Simulation summary

1. ZnPt₂Y (space group P4/mmm): PET-OMat-S (machine-learned potential) unit cell volume (Z = 1) 71.62 Å³
2. Cd₃MgS₂Se₂ (space group Cm): DFT-LDA volume of the conventional unit cell 404.6 Å³, number of formula units Z 2
3. SnNiCuAu (space group Pmm2): r²SCAN volume of the conventional unit cell (8 atoms) 122.6 Å³, volume per atom 15.32 Å³
4. Fe₃Na₂O₆ (space group P1̄): r²SCAN unit-cell volume 124.7 Å³, number of formula units Z 1
5. AgPtCuAl (space group Pmmm): SevenNet-l3i5 (machine-learned potential) volume of the unit cell 59.03 Å³, number of atoms in the cell 4
6. Pa3ZrS4 (space group R-3m): r²SCAN unit cell volume (hexagonal axes, Z = 3) 481.7 Å³
7. CaNa₂H₂Cl₂ (space group P4/mmm): DFT-LDA unit cell volume 148.9 Å³, number of atoms in the cell 7
8. InCu₄Lu (space group P6₃mc): r²SCAN unit-cell volume (12 atoms) 179.8 Å³
9. Ti₂WHfO₈ (space group Pm): GGA-PBEsol unit cell volume (Z = 1) 133.3 Å³
10. BiLi₂SbO₆ (space group R3): GGA-PBEsol cell volume V (hexagonal axes) 357.3 Å³, number of formula units Z 3
11. AgMn₂Sr₂As₃ (space group P3m1): r²SCAN unit cell volume (Z = 1) 193.4 Å³
12. Ni₅Co₆Mn (space group P3m1): GGA-PBE volume of the unit cell (12 atoms) 130.5 Å³